Calculated properties

ScHfAu (P4mm) by r²SCAN -> electrons per atom (filled shells, Sc 3d) 1.8, band centre from the Fermi level (filled shells, Sc 3d) -2.04 eV, electrons per atom (filled shells, Hf 5d) 3.1, band centre from the Fermi level (filled shells, Hf 5d) -1.64 eV, electrons per atom (filled shells, Au 5d) 9.6, band centre from the Fermi level (filled shells, Au 5d) -5.35 eV
CaIn2N2 (R-3m) by r²SCAN -> electrons per atom (filled shells, In 5s) 0.9, band centre from the Fermi level (filled shells, In 5s) -5.59 eV, electrons per atom (filled shells, In 5p) 1.3, band centre from the Fermi level (filled shells, In 5p) -3.25 eV, electrons per atom (filled shells, N 2p) 4.4, band centre from the Fermi level (filled shells, N 2p) -2.75 eV
La8RuIrPd2 (P2/m) by r²SCAN -> electrons per atom (filled shells, Ir 5d) 7.9, band centre from the Fermi level (filled shells, Ir 5d) -2.98 eV, electrons per atom (filled shells, Pd 4d) 9.2, band centre from the Fermi level (filled shells, Pd 4d) -3.70 eV
SrRhAl9 (P6_3/mmc) by r²SCAN -> electrons per atom (filled shells, Rh 4d) 8.5, band centre from the Fermi level (filled shells, Rh 4d) -3.78 eV, electrons per atom (filled shells, Al 3p) 2.2, band centre from the Fermi level (filled shells, Al 3p) -3.68 eV
Ra2AmOsO6 (Fm-3m) by r²SCAN -> electrons per atom (filled shells, Am 6d) 1.5, band centre from the Fermi level (filled shells, Am 6d) -5.05 eV, electrons per atom (filled shells, Am 5f) 6.2, band centre from the Fermi level (filled shells, Am 5f) -1.14 eV, electrons per atom (filled shells, Os 5d) 5.4, band centre from the Fermi level (filled shells, Os 5d) -4.66 eV
Fe3F8·2H2O (P-1) by r2SCAN+U -> electrons per atom (filled shells, Fe 3d) 5.7, band centre from the valence band top (filled shells, Fe 3d) -6.45 eV, electrons per atom (filled shells, O 2p) 5.1, band centre from the valence band top (filled shells, O 2p) -5.63 eV, electrons per atom (filled shells, H 1s) 0.3, band centre from the valence band top (filled shells, H 1s) -8.72 eV
Zr2Ru5ZnB2 (P4/mbm) by r²SCAN -> electrons per atom (filled shells, Zr 4d) 2.8, band centre from the Fermi level (filled shells, Zr 4d) -2.69 eV, electrons per atom (filled shells, Ru 4d) 7.4, band centre from the Fermi level (filled shells, Ru 4d) -2.48 eV, electrons per atom (filled shells, Zn 3d) 9.9, band centre from the Fermi level (filled shells, Zn 3d) -6.88 eV
Ta7(P2O7)8 (P-1) by r²SCAN -> electrons per atom (filled shells, Ta 5d) 2.2, band centre from the Fermi level (filled shells, Ta 5d) -7.41 eV, electrons per atom (filled shells, P 3p) 0.9, band centre from the Fermi level (filled shells, P 3p) -8.94 eV, electrons per atom (filled shells, O 2p) 4.7, band centre from the Fermi level (filled shells, O 2p) -6.82 eV
Y8CAs3Te3 (R-3m) by r2SCAN+rVV10 -> electrons per atom (filled shells, Y 4d) 2.1, electrons per atom (filled shells, C 2p) 3.4, band centre from the Fermi level (filled shells, C 2p) -2.38 eV, electrons per atom (filled shells, As 4s) 1.5, band centre from the Fermi level (filled shells, As 4s) -11.25 eV, electrons per atom (filled shells, As 4p) 3.9
ordered Ba0.5Sr0.5AlGe (P-3m1) by r²SCAN -> electrons per atom (filled shells, Ge 4p) 3.5, band centre from the Fermi level (filled shells, Ge 4p) -2.90 eV
Y4ScSe5 (I4/m) by r²SCAN -> electrons per atom (filled shells, Y 4d) 2.2, electrons per atom (filled shells, Sc 3d) 1.9, band centre from the Fermi level (filled shells, Sc 3d) -2.93 eV, electrons per atom (filled shells, Se 4p) 4.6, band centre from the Fermi level (filled shells, Se 4p) -5.30 eV
SrGdCuSe2S (Cmcm) by r²SCAN -> electrons per atom (filled shells, Gd 5d) 2.0, electrons per atom (filled shells, Gd 4f) 7.1, band centre from the valence band top (filled shells, Gd 4f) -4.82 eV, electrons per atom (filled shells, Cu 3d) 9.7, band centre from the valence band top (filled shells, Cu 3d) -1.83 eV, electrons per atom (filled shells, Se 4p) 4.9
orthorhombic iron(III) molybdate by r2SCAN+U -> electrons per atom (filled shells, Fe 3d) 5.5, band centre from the valence band top (filled shells, Fe 3d) -5.40 eV, electrons per atom (filled shells, Mo 4d) 3.4, band centre from the valence band top (filled shells, Mo 4d) -3.56 eV, electrons per atom (filled shells, O 2p) 4.8, band centre from the valence band top (filled shells, O 2p) -2.01 eV
Sr5Cr2N7 (P-1) by r²SCAN -> electrons per atom (filled shells, Cr 3d) 4.3, band centre from the valence band top (filled shells, Cr 3d) -3.80 eV, electrons per atom (filled shells, N 2p) 4.3, band centre from the valence band top (filled shells, N 2p) -2.78 eV
Ba4As2O (Cmce) by r2SCAN+rVV10 -> electrons per atom (filled shells, Ba 5p) 5.9, band centre from the valence band top (filled shells, Ba 5p) -13.10 eV, electrons per atom (filled shells, As 4s) 1.8, band centre from the valence band top (filled shells, As 4s) -8.79 eV, electrons per atom (filled shells, As 4p) 4.9, band centre from the valence band top (filled shells, As 4p) -0.83 eV
Ba3YRhO6 (R-3c) by r²SCAN -> electrons per atom (filled shells, O 2p) 5.1, band centre from the valence band top (filled shells, O 2p) -2.70 eV
Sr4Ca3Sn3N2 (Cmmm) by r²SCAN -> electrons per atom (filled shells, Sn 5s) 1.7, band centre from the Fermi level (filled shells, Sn 5s) -7.07 eV, electrons per atom (filled shells, Sn 5p) 3.8, band centre from the Fermi level (filled shells, Sn 5p) -1.72 eV, electrons per atom (filled shells, N 2p) 4.9, band centre from the Fermi level (filled shells, N 2p) -1.90 eV
BaAu2InGe (P4/nmm) by r²SCAN -> electrons per atom (filled shells, Ba 5p) 6.0, band centre from the Fermi level (filled shells, Ba 5p) -13.48 eV, electrons per atom (filled shells, Au 5d) 9.6, band centre from the Fermi level (filled shells, Au 5d) -4.77 eV, electrons per atom (filled shells, In 5s) 1.3, band centre from the Fermi level (filled shells, In 5s) -5.37 eV
La3Sc2Ge3 (P6_3/mcm) by r²SCAN -> electrons per atom (filled shells, Ge 4s) 1.4, band centre from the Fermi level (filled shells, Ge 4s) -8.03 eV, electrons per atom (filled shells, Ge 4p) 3.1, band centre from the Fermi level (filled shells, Ge 4p) -1.94 eV
Ge3As2Te6 (R-3m) by r2SCAN+rVV10 -> electrons per atom (filled shells, As 4p) 3.0, band centre from the valence band top (filled shells, As 4p) -4.37 eV, electrons per atom (filled shells, Te 5s) 1.8, band centre from the valence band top (filled shells, Te 5s) -11.47 eV, electrons per atom (filled shells, Te 5p) 4.1, band centre from the valence band top (filled shells, Te 5p) -3.10 eV
RhPd2Ag (R-3m) by r²SCAN -> electrons per atom (filled shells, Rh 4d) 8.1, band centre from the Fermi level (filled shells, Rh 4d) -2.53 eV, electrons per atom (filled shells, Pd 4d) 9.3, band centre from the Fermi level (filled shells, Pd 4d) -2.61 eV, electrons per atom (filled shells, Ag 4d) 9.8, band centre from the Fermi level (filled shells, Ag 4d) -4.54 eV
Nb14S5 (Pnma) by r²SCAN -> electrons per atom (filled shells, Nb 4d) 4.3, band centre from the Fermi level (filled shells, Nb 4d) -2.40 eV, electrons per atom (filled shells, S 3p) 4.3, band centre from the Fermi level (filled shells, S 3p) -6.63 eV
Cs2CaMgSb2 (P-4m2) by r2SCAN+rVV10 -> electrons per atom (filled shells, Cs 5p) 6.0, band centre from the valence band top (filled shells, Cs 5p) -9.21 eV, electrons per atom (filled shells, Sb 5s) 1.8, band centre from the valence band top (filled shells, Sb 5s) -7.66 eV, electrons per atom (filled shells, Sb 5p) 4.9, band centre from the valence band top (filled shells, Sb 5p) -0.77 eV
EuIr4B4 (P4_2/n) by r²SCAN -> electrons per atom (filled shells, Eu 5d) 1.7, band centre from the Fermi level (filled shells, Eu 5d) -4.10 eV, electrons per atom (filled shells, Eu 4f) 6.7, band centre from the Fermi level (filled shells, Eu 4f) -0.50 eV, electrons per atom (filled shells, Ir 5d) 7.8, band centre from the Fermi level (filled shells, Ir 5d) -4.03 eV
LiCuCO3 (Ibca) by r²SCAN -> electrons per atom (filled shells, Cu 3d) 9.7, band centre from the valence band top (filled shells, Cu 3d) -1.59 eV, electrons per atom (filled shells, C 2p) 1.4, band centre from the valence band top (filled shells, C 2p) -7.97 eV, electrons per atom (filled shells, O 2p) 4.9, band centre from the valence band top (filled shells, O 2p) -5.32 eV
RbY(NH2)4 (C2/c) by r²SCAN -> electrons per atom (filled shells, H 1s) 0.4, band centre from the valence band top (filled shells, H 1s) -5.53 eV
Ni5Pt6Ga (Cmmm) by r²SCAN -> electrons per atom (filled shells, Ni 3d) 8.7, band centre from the Fermi level (filled shells, Ni 3d) -2.03 eV, electrons per atom (filled shells, Pt 5d) 9.0, band centre from the Fermi level (filled shells, Pt 5d) -3.72 eV, electrons per atom (filled shells, Ga 4s) 1.2, band centre from the Fermi level (filled shells, Ga 4s) -7.69 eV
Bi2MnPtO8 (Cmmm) by r²SCAN -> electrons per atom (filled shells, Pt 5d) 7.6, band centre from the Fermi level (filled shells, Pt 5d) -4.11 eV, electrons per atom (filled shells, O 2p) 4.9, band centre from the Fermi level (filled shells, O 2p) -3.98 eV
PuAlB4 (Pbam) by r²SCAN -> electrons per atom (filled shells, B 2p) 2.4, band centre from the Fermi level (filled shells, B 2p) -4.31 eV
Cs3Zr2Cl9 (P6_3/mmc) by r2SCAN+rVV10 -> electrons per atom (filled shells, Cs 5p) 6.0, band centre from the valence band top (filled shells, Cs 5p) -9.13 eV, electrons per atom (filled shells, Zr 4d) 2.6, band centre from the valence band top (filled shells, Zr 4d) -3.88 eV, electrons per atom (filled shells, Cl 3p) 5.5, band centre from the valence band top (filled shells, Cl 3p) -4.63 eV
NdAgPb (P6_3mc) by r²SCAN -> electrons per atom (filled shells, Pb 6p) 3.2, band centre from the Fermi level (filled shells, Pb 6p) -2.25 eV
Rb2TlPaTe4 (P2/m) by r2SCAN+rVV10 -> electrons per atom (filled shells, Pa 5f) 1.7, band centre from the valence band top (filled shells, Pa 5f) -1.15 eV, electrons per atom (filled shells, Te 5s) 1.7, band centre from the valence band top (filled shells, Te 5s) -10.32 eV, electrons per atom (filled shells, Te 5p) 4.5, band centre from the valence band top (filled shells, Te 5p) -1.84 eV